Calculated properties

cubic Ac2CoAlO6 [Fm-3m] was studied in r2SCAN, where its unit cell volume (Z = 4) equals 460.0 Å³ and its volume per atom equals 11.50 Å³.